BiSe₂ in C2/m by HSE06+SOC → intrinsic conductivity normalised by the scattering time τ along the axis of highest σ at 300 K 0.00039 ×10¹⁸ per Ω m s, intrinsic conductivity normalised by the scattering time τ along the axis of highest σ at 600 K 0.094 ×10¹⁸ per Ω m s, intrinsic conductivity normalised by the scattering time τ along the axis of highest σ at 900 K 0.71 ×10¹⁸ per Ω m s, second-largest eigenvalue of the σ/τ tensor at zero doping and 300 K 0.00026 ×10¹⁸ per Ω m s, second-largest eigenvalue of the σ/τ tensor at zero doping and 600 K 0.072 ×10¹⁸ per Ω m s, second-largest eigenvalue of the σ/τ tensor at zero doping and 900 K 0.61 ×10¹⁸ per Ω m s
La3RuI3 in P21/m by r2SCAN+SOC (remark: The undoped crystal's own electrons and holes change the coefficient by 10 μV/K or more up to 10²⁰ per cm³ at 300 K, up to 10²⁰ at 600 K and up to 10²¹ at 900 K, and the second set's often at heavier doping and lower temperature too. Those values hang on the overlap, and on giving electrons and holes the same relaxation time. r2SCAN can close a real gap. HSE06 gives these bands a gap of 0.14 eV) → intrinsic conductivity normalised by the scattering time τ along the axis of highest σ at 300 K 31 ×10¹⁸ per Ω m s, intrinsic conductivity normalised by the scattering time τ along the axis of highest σ at 600 K 59 ×10¹⁸ per Ω m s, intrinsic conductivity normalised by the scattering time τ along the axis of highest σ at 900 K 79 ×10¹⁸ per Ω m s, second-largest eigenvalue of the σ/τ tensor at zero doping and 300 K 1.5 ×10¹⁸ per Ω m s, second-largest eigenvalue of the σ/τ tensor at zero doping and 600 K 2.8 ×10¹⁸ per Ω m s, second-largest eigenvalue of the σ/τ tensor at zero doping and 900 K 4.0 ×10¹⁸ per Ω m s
AgCuZnSnSe₄ in I4̄ by r2SCAN+SOC (remark: The undoped crystal's own electrons and holes change the coefficient by 10 μV/K or more up to 10¹⁸ per cm³ at 300 K, up to 10¹⁹ at 600 K and up to 10²⁰ at 900 K, and the second set's often at heavier doping and lower temperature too. Those values, of which some even have their sign reversed, hang on the gap, and on giving electrons and holes the same relaxation time. r2SCAN usually makes a gap too narrow. HSE06 gives these bands a gap of 0.75 eV) → ratio of electrical conductivity to relaxation time at 300 K without doping 0.12 ×10¹⁸ per Ω m s, ratio of electrical conductivity to relaxation time at 600 K without doping 0.77 ×10¹⁸ per Ω m s, ratio of electrical conductivity to relaxation time at 900 K without doping 1.9 ×10¹⁸ per Ω m s
Ca5P3F in P63/mcm by r2SCAN+SOC → ratio of electrical conductivity to relaxation time at 600 K without doping 0.00050 ×10¹⁸ per Ω m s, ratio of electrical conductivity to relaxation time at 900 K without doping 0.022 ×10¹⁸ per Ω m s
CaYCuSe₃ in Cmcm by HSE06+SOC → ratio of electrical conductivity to relaxation time at 900 K without doping 8.6e-05 ×10¹⁸ per Ω m s
BaPdTe in I4₁md by HSE06+SOC → intrinsic electrical conductivity in the a direction divided by the relaxation time at 600 K 0.00037 ×10¹⁸ per Ω m s, intrinsic electrical conductivity in the a direction divided by the relaxation time at 900 K 0.025 ×10¹⁸ per Ω m s, intrinsic c-axis conductivity per unit relaxation time (σc/τ) at T = 600 K 0.0011 ×10¹⁸ per Ω m s, intrinsic c-axis conductivity per unit relaxation time (σc/τ) at T = 900 K 0.052 ×10¹⁸ per Ω m s
Ca5Ga2As6 in Pbam by HSE06+SOC → intrinsic electrical conductivity in the a direction divided by the relaxation time at 600 K 0.0016 ×10¹⁸ per Ω m s, intrinsic electrical conductivity in the a direction divided by the relaxation time at 900 K 0.021 ×10¹⁸ per Ω m s, undoped electrical conductivity over relaxation time along the b axis at 600 K 0.010 ×10¹⁸ per Ω m s, undoped electrical conductivity over relaxation time along the b axis at 900 K 0.15 ×10¹⁸ per Ω m s, intrinsic c-axis conductivity per unit relaxation time (σc/τ) at T = 600 K 0.025 ×10¹⁸ per Ω m s, intrinsic c-axis conductivity per unit relaxation time (σc/τ) at T = 900 K 0.39 ×10¹⁸ per Ω m s
V₂O₅ in C2/m by r2SCAN+SOC → ratio of electrical conductivity to relaxation time at 900 K without doping 9.7e-05 ×10¹⁸ per Ω m s